First-principles data

r²SCAN predicts that monoclinic ReMgBa₂N₄ in P2₁/m has a N(E_F) of 0.45 per eV per atom.
HSE gives monoclinic Pb₂Rb₂Se₂S in C2/m a calculated E_g of 1.50 eV.